Calculated properties

crystal; symmetry; method; remark; total magnetic moment [μB/formula unit]
Ge6 Ni6 Ti1; P6/mmm; r2SCAN; another spin order may be lower; 1.27
Mn1 Ni1 P1; Pnma; LAK; other calculations of this phase find no net moment; 2.75
Cu2 Pb1 S4 Si1; P3221; r2SCAN; -; 0.00
Cd1 Co1 O4 Pb2; P4/mmm; PBEsol; "doubtful; another spin order may be lower"; 1.84
Ga1 Pt3 Rh2; C2/m; r2SCAN; -; 0.00
F5 Mn2; C2/m; PBE+U; -; 0.00
Br1 Cl1 O2 Tm1 Y1; P3m1; r2SCAN+D4; 4f moments left out; 0.00
I1 Te1 V1; P21/m; rSCAN; -; 2.00